DFT results

V-Cu-Al compound V₂CuAl (P4/mmm), nickel dopant on a copper site (Ni_Cu), 1 in every 8 substituted by PBEsol => energy of substitution -0.45 eV
Nd₂O₂S(0001) on Ge(111) by r2SCAN+rVV10 => ideal work of separation 0.689 J/m2, shortest distance across the interface 3.26 Å, dipole potential step across the interface -0.304 eV
a-Ge₀.₀₇Sb₀.₂₅Se₀.₆₈ by r2SCAN+rVV10 (remark: a learned potential made the glass) => mass per unit volume 4.87 g/cm^3
hafnium molybdenum phosphide (HfMoP) (P-62m) by PBEsol => volume per atom 15.3 Å^3/atom
Mo0.25W0.75S2 on In2Se3-oct by HSE06 with r2SCAN's spin-orbit shift => calculated bandgap of In₂Se₃-oct 1.504 eV, calculated bandgap of Mo₀.₂₅W₀.₇₅S₂ 2.048 eV
K₆Hf₂ZrTe₆Cl₃ (P-31m) by r2SCAN+rVV10 => formation energy -1.48 eV atom⁻¹
NaClO₂·3H₂O (P-1) by r2SCAN+rVV10 => formation energy -0.98 eV atom⁻¹
C5H10N2O6 (P21) by r2SCAN+rVV10 => average electron effective mass 35.00 m₀
MgSbSe₂I (C2/m) by LMBJ => hole effective mass (harmonic mean over directions) 0.808 m₀
manganese cobalt silicide (Mn₂Co₃Si) (Cmmm) by r2SCAN => μ_Si -0.09 μB
La-Pt-Ga compound La₃Pt₂Ga₃ (P-62m) by r2SCAN => unscreened intraband plasma energy 3.72 eV, minimum Drude plasma frequency over polarization directions 2.99 eV, ħω of the lowest plasmon 12.93 eV, Q_LSP (−ε′/ε″) at 633 nm 0.65, solar absorptance αs (opaque) 37 %, VLT (10 nm film) 34 %
Pd-Ag-Au compound Pd₆Ag₅Au (C2/m) by r2SCAN => Fermi-level density of states g(EF) in the presence of SOC 0.50 per eV per atom